DFT results

formula; space group; system; functional; result
ScTaO4 (110)/SiC (110) (F-43m) interface; -; -; r²SCAN+rVV10 with HSE06 band edges; "valence band offset (ScTaO4 relative to SiC) -2.55 eV; conduction band offset (ScTaO4 relative to SiC) 1.02 eV"
Cu3IrZr4; R-3m, rhombohedral; -; r²SCAN; "elastic modulus c11 205 GPa; elastic modulus c12 117 GPa; elastic modulus c13 105 GPa; elastic modulus c33 200 GPa; elastic modulus c44 31.5 GPa; elastic modulus c14 -10.2 GPa"
YVSe4; P-1; -; r²SCAN+rVV10; "vibrational Helmholtz energy A_vib at 50 K 29 meV atom⁻¹; vibrational Helmholtz energy A_vib at 100 K 24 meV atom⁻¹; vibrational Helmholtz energy A_vib at 200 K 0.0 meV atom⁻¹; vibrational Helmholtz energy A_vib at 298 K -33 meV atom⁻¹; vibrational Helmholtz energy A_vib at 600 K -180 meV atom⁻¹; vibrational Helmholtz energy A_vib at 1000 K -434 meV atom⁻¹"
TiP-type HfAs; -; p-type conduction; HSE06 + spin-orbit coupling; "S (900 K, doping 1e+18 cm⁻³) -29 uV/K; S (900 K, doping 1e+19 cm⁻³) -29 uV/K; S (900 K, doping 1e+20 cm⁻³) -27 uV/K; S (900 K, doping 1e+21 cm⁻³) 1 uV/K"
SrCuO2; Cmcm; -; r²SCAN; "mean-field critical temperature 480 K; T_CW -369 K; spin-wave bandwidth 472 meV"
Al5NiCoRu3; P4mm, tetragonal; at a pressure of 8 GPa; PBEsol; volume 12.1 Å³ per atom
Ti4Hf3Sc8ZnN16; R3m, rhombohedral; -; r²SCAN, for the best-conducting or the mean polarisation; energy of the first plasmon for the polarisation of highest conductivity or averaged over polarisations 1.93 eV
Ba3AsN; P63/mmc; -; r²SCAN+rVV10; "average Bader volume per Ba atom 27.9 Å³; average Bader volume per As atom 48.5 Å³; average Bader volume per N atom 16.6 Å³"